## NbRu6Al5 in Immm, No. 71
r²SCAN results
electrical resistivity at 300 K: 19 uOhm cm

## ZnSnAsP in Cc, No. 9, for T = 600 K
r²SCAN results
median heat-carrier MFP: 280 nm
median velocity of the phonons responsible for heat conduction: 2.6 km s⁻¹
median relaxation time of heat-carrying phonons: 100 ps

## C8H16Cl2O2Pt in C2/c, No. 15
r2SCAN+rVV10 results
m_e* (DOS): 11 m_e
effective DOS N_c (T = 300 K): 9.7e+20 cm⁻³
E_CB2 − E_CB1: 0.00 eV
hole effective mass: 23 m_e
m_dh*: 13 m_e
N_v at 300 K: 1.2e+21 cm⁻³

## VRh3 on β-Ga2O3(100)
r2SCAN with HSE06 band edges results
remark: this method failed its lab check
Schottky barrier Φ_n: 0.19 eV
Schottky barrier Φ_p: 3.99 eV

## LaIrAs2 in R-3m, No. 166
r²SCAN results
mean Bader charge on lanthanum atoms: 1.56 e
mean Bader charge on iridium atoms: -0.43 e
mean Bader charge on arsenic atoms: -0.57 e

## LaCuS2 in P3m1, No. 156
HSE results
lowest ω_opt(Γ) (< 0 if imaginary): 43.99 cm⁻¹

## Al7As3Sb4 in R3, No. 146, with the lattice vectors of Ga7As3Sb4
r²SCAN results
CBM effective mass: 0.33 m_e

## La4RuBi2 in I4/mmm, No. 139
r2SCAN+rVV10 results
average imaginary part of the interband relative permittivity (800–2500 nm): 19